{"compound": "half-Heusler TiPtSn", "method": "r2SCAN+rVV10", "net magnetic moment μ [μB per atom]": 0.00}